Calculated properties

RbUN2F in P4/mmm, #123 by r2SCAN => unit cell volume 83.20 Å³, number of atoms in the cell 5
W2Ru5Al in Amm2, #38 by PBEsol => unit cell volume (Z = 2) 223.4 Å³
MoReS4 in P-6m2, #187 by rev-vdW-DF2 => unit cell volume (6 atoms) 105.9 Å³, volume per atom 17.65 Å³
Th3P4-type zirconium(IV) nitride by LDA => unit cell volume 296.1 Å³, number of atoms in the cell 28